Computed values

hafnium osmium germanide (HfOsGe) (P-62m); r2SCAN; ε2^inter(0.5 eV) 20; ε2^inter(0.75 eV) 30; ε2^inter(1 eV) 23; ε2^inter(1.25 eV) 18; ε2^inter(1.5 eV) 16; ε2^inter(2 eV) 11
a-Al40O60 (at.%), Co(i), mean of the individual site values; HSE06 (remark: this method failed its lab check; a learned potential made the glass); effective electron–electron correlation energy U (charge state +2) 3.09 eV; effective electron–electron correlation energy U (charge state +1) 1.58 eV